DFT results

| crystal | space group | theory | result |
|---|---|---|---|
| GaLuF6 | R-3, #148 | SevenNet-0 (machine-learned potential) | volume of the unit cell (hexagonal axes, Z = 3) 384.0 Å³; volume per atom 16.00 Å³ |
| Ge3C | Imm2 | DFT (PBEsol) | unit cell volume 272.4 Å³; number of formula units Z 4 |